cubic HfV$_{2}$O$_{7}$ (space group #205), H interstitial (H$_{\mathrm{i}}$) | r2SCAN with HSE06 band edges | emission linewidth at room temperature for hole capture by the 0 charge state: 0.77 eV
Ti$_{4}$Rh$_{5}$Pt$_{4}$ (space group #87) | r²SCAN | shear modulus G: 97.4 GPa | Young's modulus of elasticity: 256 GPa | Poisson's ratio σ: 0.32 | calculated density: 13 g/cc | bulk modulus of elasticity: 231 GPa | universal elastic anisotropy index: 0.56
Zr$_{3}$Pd$_{2}$Pt (space group #11) | r²SCAN | closest Zr–Pd contact distance: 2.76 angstrom | closest Zr–Pt contact distance: 2.78 angstrom
Pt4S3Se2Te3 (space group P3m1) | r2SCAN+rVV10 | volume: 22.0 Å^3/atom
HfO2 (space group Pca21), Mg on Hf's site next to Mg on Hf's site | HSE (remark: the host may rearrange around Mg_Hf–Mg_Hf(0); the host may rearrange around Mg_Hf(+1)) | binding energy of the complex (positive if bound) for Fermi level at the host's own trapped hole's level: 0.57 eV
BaLaAg$_{3}$ (space group #63) | r²SCAN | absolute value of eQV_zz/h at the lanthanum nucleus: 5.22 MHz | highest pure quadrupole resonance frequency of lanthanum: 1.12 MHz
Zr$_{2}$IBr$_{5}$ (space group #38), neutral I-on-Br antisite defect (I$_{\mathrm{Br}}$) (site 2 of 3), 32-atom supercell | HSE06+D3(BJ) | theoretical largest spacing between adjacent energy levels near the Fermi level: 1.056 eV | theoretical energy of the lowest unoccupied state relative to the highest occupied state: 0.842 eV
Sr$_{2}$FeO$_{3}$Br (space group #129), (001) facet, terminated by Br over Sr, from the bulk band edges | HSE | E$_{vac}$ − E$_{CBM}$: 3.34 eV
Rh$_{2}$RuAl$_{4}$ (space group #160), (0001) biaxial strain, ε = -1% | HSE | theoretical energy band gap: 0.00 eV
monoclinic Ga$_{2}$S$_{3}$ | r2SCAN+rVV10 | calculated density: 3.65 g/cc | energy above the lowest-energy combination of other phases: -35 meV atom⁻¹ | cohesive energy per atom: 3.86 eV per atom [lab value: density = 3.75 g/cm³, cohesive energy = 3.92 eV per atom (heats of formation)]
YScO$_{3}$ (space group #62) | r2SCAN (on a learned potential's structures, which DFT didn't relax again where its forces were small, with any size correction from that potential's own relaxations) (remark: here with no correction for the supercell's size) | 3D percolation barrier for interstitial H migration: 0.605 eV
Ni2CuSn (space group Pmmn) | r²SCAN | number of electrons in occupied 3d states per Ni atom: 9.0 | band center ε_3d − E$_{F}$ of occupied Ni states: -1.86 eV | number of electrons in occupied 3d states per Cu atom: 9.7 | band center ε_3d − E$_{F}$ of occupied Cu states: -3.23 eV | number of electrons in occupied 5s states per Sn atom: 1.4 | band center ε_5s − E$_{F}$ of occupied Sn states: -8.77 eV
Rb$_{2}$U$_{2}$O$_{7}$ (space group #14) | r²SCAN | net magnetic moment μ: 0.00 μB per atom
GaPoBr (space group #58) | r2SCAN+rVV10 | energy above the convex hull: 0.0 meV atom⁻¹ | cohesive energy per atom: 2.90 eV per atom | calculated density: 6.21 g/cc | formation energy per atom including spin-orbit coupling: -0.527 eV per atom
CaRu$_{2}$Zn$_{3}$ (space group #191) | r²SCAN | R(450 nm): 49 % | R(550 nm): 52 % | R(633 nm): 55 % | R(650 nm): 56 %
Y$_{2}$GaBi (space group #63) | r2SCAN+rVV10 | DOS at E$_{F}$: 0.35 per eV per atom